Computed values

Formula & Space group & Case & Functional & Remark & Result \\
\hline
α-Al$_2$O$_3$ & R$\bar{3}$c & missing O atom next to Al-site Y (V$_{\mathrm{O}}$–Y$_{\mathrm{Al}}$) & DFT-HSE06 & another spin is within 0.1 eV & total magnetic moment in charge state -2 0 μ_B \\
RhAg$_2$Cl$_6$ & R$\bar{3}$ & - & DFT-HSE06 & - & max abs(m) in Ag atomic spheres 0.15 μ_B; max abs(m) in Rh atomic spheres 0.12 μ_B \\
At$_2$Cl & C2 & - & r2SCAN+rVV10 & - & crystal density 6.34 g/cc; energy of formation including the spin-orbit interaction -0.258 eV/atom \\
Pb2Bi2Se5 & P-3m1 & - & r2SCAN+rVV10 & - & ΔH$_f$ -0.54 eV/atom \\
rutile MnO$_2$ & - & - & r2SCAN+U & - & phonon cutoff frequency 813 cm-1; ⟨ω$_{ph}$⟩ 445 cm-1; Debye temperature from the first moment of the phonon density of states 853 K; largest phonon band gap 42 cm-1; energy of zero-point lattice vibrations 82.7 meV/atom; constant-volume specific heat (Cv, 298 K) 0.589 J/(g K) \\
film of Pt(111) [Fm$\bar{3}$m] on TmAu(110) [Pm$\bar{3}$m], fit 3 & - & - & r2SCAN+rVV10 & - & W$_{sep}$ 4.45 J/m^2; shortest nearest-neighbour distance across the interface 2.67 Å; contact potential difference Φ(Pt) − Φ(TmAu) 2.17 eV \\
Al$_2$Cu$_2$Ru & Cm & - & DFT-PBEsol & - & longitudinal acoustic velocity (polycrystalline average) 5.964 km/s; isotropic aggregate V$_S$ 3.102 km/s; θ$_D$^el 440.8 K \\
RhZr$_2$Sc & I4/mmm & - & DFT-r2SCAN & - & zz component of the Sc electric-field-gradient tensor in its principal axis system 0.42 ×10²¹ V/m²; Sc quadrupolar asymmetry parameter η$_Q$ 0.00; size of the Sc NMR quadrupolar coupling C$_Q$ 2.26 MHz; highest pure quadrupole resonance frequency of scandium 0.484 MHz; zz component of the Rh electric-field-gradient tensor in its principal axis system -1.28 ×10²¹ V/m²; Rh quadrupolar asymmetry parameter η$_Q$ 0.00 \\
ZrK$_2$RbF$_7$ & Cm & - & DFT-r2SCAN & - & calculated bandgap 7.10 eV \\
Ni$_4$ZnMgO$_8$ & C2/m & - & r2SCAN+U & - & distance to the convex hull 41 meV/atom; crystal density 5.32 g/cc \\
junction between Zn$_{0.75}$Mg$_{0.25}$S$_{0.8125}$Te$_{0.1875}$ and Hg$_x$Mg$_{1-x}$S (x = 0.0625), coherently strained to (001)-oriented ZnSe & - & - & HSE06+SOC & - & conduction band lineup (Hg$_{0.0625}$Mg$_{0.9375}$S measured from Zn$_{0.75}$Mg$_{0.25}$S$_{0.8125}$Te$_{0.1875}$) -0.094 eV; valence band lineup (Zn$_{0.75}$Mg$_{0.25}$S$_{0.8125}$Te$_{0.1875}$ measured from Hg$_{0.0625}$Mg$_{0.9375}$S) 1.264 eV; calculated energy gap of Zn$_{0.75}$Mg$_{0.25}$S$_{0.8125}$Te$_{0.1875}$ 2.638 eV; calculated energy gap of Hg$_{0.0625}$Mg$_{0.9375}$S 3.808 eV \\
SnGeO$_4$ & Cmmm & - & DFT-HSE06 & - & calculated bandgap 2.63 eV \\
PbCaSr & Pnma & - & G₀W₀@r2SCAN & - & hole complexity factor (G0W0) 1.6; hole mass m$_h$ at the G_0W_0 level (min. over directions) 0.14 m0; hole mass m$_h$ at the G_0W_0 level (max. over directions) 1.71 m0; assured G₀W₀ valence-band complexity factor 1.6; assured valence-band density of states effective mass in the G0W0 approximation 0.47 m0 \\
GaPd$_7$Te$_2$ & I4/mmm & - & DFT-r2SCAN & - & ΔH$_f$ -0.36 eV/atom \\
PtLa$_2$O$_4$ & I4/mmm & - & DFT-r2SCAN & - & zz component of the La electric-field-gradient tensor in its principal axis system 3.02 ×10²¹ V/m²; La quadrupolar asymmetry parameter η$_Q$ 0.00; size of the La NMR quadrupolar coupling C$_Q$ 15.1 MHz; highest pure quadrupole resonance frequency of lanthanum 3.23 MHz \\
MnK$_2$O$_4$ & Pnma & - & r2SCAN+U & - & zz component of the Mn electric-field-gradient tensor in its principal axis system 9.83 ×10²¹ V/m²; Mn quadrupolar asymmetry parameter η$_Q$ 0.05; size of the Mn NMR quadrupolar coupling C$_Q$ 78.4 MHz; highest pure quadrupole resonance frequency of manganese 23.5 MHz \\